{"compound": "CuAu-ordered Ga2SbAs", "space_group": "P-4m2", "method": "PBEsol", "polycrystalline shear wave velocity [km/s]": 2.546, "Debye temperature (elastic) [K]": 285.8}